Simulation summary

Compound & Symmetry & Method & Result \\
\hline
L12 Cu$_3$Pd & No. 221 & PBEsol & cell volume V 48.93 Å³; number of formula units Z 1; volume per atom 12.23 Å³ \\
TaWO$_3$F$_3$ & No. 160 & r2SCAN & cell volume (hexagonal axes) 367.7 Å³; number of formula units Z 3 \\
(H$_3$O)Cl$_3$ & No. 160 & r2SCAN+rVV10 & volume of the conventional unit cell (hexagonal axes, 21 atoms) 458.4 Å³ \\
YMn2C2 & Fddd & r2SCAN & cell volume (40 atoms) 476.8 Å³; volume per atom 11.92 Å³ \\
Cd$_3$Hg$_2$S$_4$Te & No. 44 & N12 & cell volume V (20 atoms) 538.7 Å³ \\
Ta$_2$WPtSi$_4$ & No. 6 & PET-OMat-S (machine-learned potential) & volume of the unit cell (8 atoms) 121.2 Å³ \\
RuIr & No. 123 & r2SCAN & volume of the unit cell (Z = 1) 27.69 Å³ \\
Gd2MgTe4 & Imma & r2SCAN & unit-cell volume 924.0 Å³; number of atoms in the cell 28 \\
Ba$_4$Bi$_3$ & No. 220 & r2SCAN+rVV10 & unit cell volume (Z = 4) 1189 Å³; volume per atom 42.45 Å³ \\
Na$_3$CaYS$_4$ & No. 215 & PBEsol & conventional cell volume (9 atoms) 240.4 Å³; volume per atom 26.72 Å³ \\
Y$_2$ScTe$_3$ & No. 71 & r2SCAN+rVV10 & cell volume 332.6 Å³; number of formula units Z 2; volume per atom 27.72 Å³ \\
Tl$_2$Sn(BO$_3$)$_2$ & No. 166 & r2SCAN+rVV10 & volume of the conventional unit cell (hexagonal axes) 454.1 Å³; number of formula units Z 3 \\
Y$_2$Sc$_2$In$_2$GaN$_7$ & No. 44 & r2SCAN & volume of the conventional unit cell 349.5 Å³; number of atoms in the cell 28 \\
BaAg$_3$Si & No. 160 & r2SCAN+SOC & cell volume (hexagonal axes) 357.6 Å³; number of formula units Z 3 \\
omega-columbium & No. 191 & PET-OMAD-S (machine-learned potential) & conventional cell volume 53.59 Å³; number of atoms in the cell 3 \\
NaBO2 & P21/c & r2SCAN & unit cell volume 176.3 Å³; number of atoms in the cell 16 \\
CaC2 & P42/mnm & rVV10 & unit cell volume 103.3 Å³; number of atoms in the cell 6 \\
Ni$_2$CuAl & No. 225 & r2SCAN & cell volume V 180.2 Å³; number of formula units Z 4 \\
KAg$_3$ZrSe$_4$ & No. 215 & r2SCAN & volume of the unit cell 273.0 Å³; number of atoms in the cell 9 \\
LaZnGa & No. 44 & LDA & volume of the unit cell 253.8 Å³; number of atoms in the cell 12 \\
B2 CoFe & No. 221 & MEAM (force field) & unit cell volume (2 atoms) 23.36 Å³ \\
Eu$_{10}$MgCd & No. 139 & MACE-MPA-0 (machine-learned potential) & cell volume 946.6 Å³; number of formula units Z 2 \\
Li2SrGa2 & I4/mmm & SCAN & unit cell volume 219.7 Å³; number of formula units Z 2 \\
Au$_2$Pb & No. 141 & r2SCAN & conventional cell volume (12 atoms) 260.1 Å³ \\